When a vacant oxygen site in monoclinic lanthanum dititanate (La<sub>2</sub>Ti<sub>2</sub>O<sub>7</sub>) (No. 4) (site 2a at 0.4 0.76 0.06) is calculated with DD-RSH-CAM (remark: further charges may be stable), the transition level above valence band (+2/+1) is 4.30 eV, the transition level below conduction band (+2/+1) is 1.44 eV, the transition level above valence band (+1/0) is 5.02 eV and the transition level below conduction band (+1/0) is 0.72 eV.

We ran HSE06 on tetragonal Ba<sub>4</sub>RhO<sub>6</sub> (No. 139) and found that its calculated gap of one spin is 0.66 eV.

When amorphous Si<sub>0.52</sub>Mg<sub>0.48</sub>O<sub>0.74</sub>N<sub>0.52</sub> is calculated with r2SCAN (remark: a learned potential made the glass), the static dielectric constant is 8.947.

When AlB6N4P3 (R3m) (+3% biaxial strain in the (0001) plane, other dimensions held) is calculated with AM05, the calculated band gap is 0.18 eV.

We ran HSE06 on conduction electrons in NaCl-type holmium nitride and found that its Seebeck coefficient at 600 K (doping 1e+18 per cm³) is -518 μV/K, its Seebeck coefficient at 600 K (doping 1e+19 per cm³) is -322 μV/K and its Seebeck coefficient at 600 K (doping 1e+20 per cm³) is -143 μV/K.

When orthorhombic Sc<sub>2</sub>NiGa<sub>2</sub> (No. 38) is calculated with r2SCAN, the density is 5.61 g/cm³, the energy above competing phases is 55 meV/atom, the cohesive energy is 4.31 eV/atom and the states at Fermi level is 0.58 per eV per atom.

When orthorhombic Ga<sub>2</sub>BPAs<sub>2</sub> (No. 44) (+2% biaxial strain in the (001) plane) is calculated with PET-OMat-S (machine-learned potential), the volume is 19.5 Å³/atom.

When Pb2Zn3S3Te2 (R3m) is calculated with HSE06, the volume is 28.8 Å³/atom.

We ran r²SCAN+SOC on holes in TiS2 (P63mc) (remark: The undoped crystal's own electrons and holes change the coefficient by 10 μV/K or more up to 10¹⁸ per cm³ at 300 K, up to 10²⁰ at 600 K and up to 10²⁰ at 900 K, and the second set's often at heavier doping and lower temperature too. Those values hang on the gap, and on giving electrons and holes the same relaxation time. r2SCAN usually makes a gap too narrow. HSE06 gives these bands a gap of 0.68 eV) and found that its highest power factor over relaxation time (300 K) is 10 ×10¹⁰ W/(m K² s), its highest power factor over relaxation time (600 K) is 29 ×10¹⁰ W/(m K² s) and its highest power factor over relaxation time (900 K) is 52 ×10¹⁰ W/(m K² s).

We ran r2SCAN on orthorhombic CeNiSn<sub>2</sub> (No. 63) and found that its electrons per atom (filled shells, Ce 5d) is 2.2, its band centre from the Fermi level (filled shells, Ce 5d) is -2.34 eV, its electrons per atom (filled shells, Ce 4f) is 1.2, its band centre from the Fermi level (filled shells, Ce 4f) is -0.48 eV, its electrons per atom (filled shells, Ni 3d) is 8.9 and its band centre from the Fermi level (filled shells, Ni 3d) is -1.99 eV.

When R-3c Ti<sub>2</sub>O<sub>3</sub>(0001) on top of P6<sub>3</sub>mc CdSe(0001)A is calculated with r²SCAN+rVV10, the shortest distance across is 2.64 Å and the interface dipole is -0.145 eV.

We ran HSE03 on trigonal V<sub>2</sub>MoO<sub>6</sub> (No. 162) (on the lattice of Ta2MoO6) and found that its magnetic moment is 0.44 μB/atom.

We ran r2SCAN on orthorhombic K<sub>4</sub>Zn<sub>2</sub>SnGe (No. 38) and found that its hole mass (along a) is 0.76 m_e, its hole mass (along b) is 0.80 m_e and its hole mass (along c) is 2.5 m_e.

We ran r2SCAN on cubic Nd<sub>4</sub>MgRu (No. 216) and found that its states at the Fermi level per eV per atom of its element (Nd 5d) is 1.03 and its states at the Fermi level per eV per atom of its element (Ru 4d) is 0.41.

When SeS2 (C2) is calculated with r²SCAN+rVV10 and r²SCAN, the elastic constant (C11) is 26.6 GPa, the elastic constant (C12) is 3.5 GPa, the elastic constant (C13) is 25.6 GPa, the elastic constant (C22) is 18.2 GPa, the elastic constant (C23) is 10.1 GPa and the elastic constant (C33) is 63.4 GPa.

When SrCr(PO4)2 (P-1) is calculated with r²SCAN+U, the other spins edge below the valence band top is 0.18 eV and the other spins edge above the conduction band bottom is 1.91 eV.

When Na2BaMg(PO4)2 (P-3m1) is calculated with r2SCAN, the energy above hull is 5 meV/atom, the cohesive energy is 5.33 eV/atom and the density is 3.87 g/cm³.

When MgInGaF6 (P312) is calculated with r2SCAN, the volume is 15.7 Å³/atom.

When F-43m GaAs(100) on I4/mmm Sr3Ti2O7(001) is calculated with r²SCAN+rVV10, the work of separation is 1.11 J/m², the shortest distance across is 1.91 Å and the interface dipole is 2.97 eV.

When CsK2BP2 (C2/c) is calculated with r²SCAN+rVV10, the field gradient Vzz (P) is -1.90 ×10²¹ V/m² and the field gradient's asymmetry (P) is 0.37.

We ran r2SCAN on orthorhombic ScRhPdPt (No. 47) and found that its elastic constant (C11) is 268 GPa, its elastic constant (C12) is 148 GPa, its elastic constant (C13) is 159 GPa, its elastic constant (C22) is 269 GPa, its elastic constant (C23) is 158 GPa and its elastic constant (C33) is 272 GPa.

When hexagonal Mg<sub>2</sub>ZrZn<sub>6</sub> (No. 191) is calculated with r2SCAN, the unscreened plasma energy of free electrons is 5.83 eV, the least unscreened plasma energy over polarisations is 5.16 eV, the lowest plasmon is 13.45 eV, the plasmonic quality −ε1/ε2 at 633 nm is 0.73, the sunlight absorbed by an opaque piece is 29 % and the daylight through a 10 nm film is 25 %.

When monoclinic Ag<sub>4</sub>HgGe<sub>2</sub>S<sub>7</sub> (No. 9) is calculated with r2SCAN (remark: without LO-TO splitting), the highest zone-center phonon is 415 cm-1.

When tetragonal HfAuAg (No. 107) is calculated with PET-OMat-S (machine-learned potential) (remark: without LO-TO splitting), the highest zone-center phonon is 163 cm-1.